Crystal, Symmetry, System, Theory, Remark, (-1/-2) thermodynamic transition level above the valence band edge [eV], (-1/-2) thermodynamic transition level below the conduction band edge [eV], (-2/-3) thermodynamic transition level above the valence band edge [eV], (-2/-3) thermodynamic transition level below the conduction band edge [eV]
Cu2InAlS4, #82, missing In atom, HSE06, further charges may be stable, 1.00, 1.06, 1.43, 0.64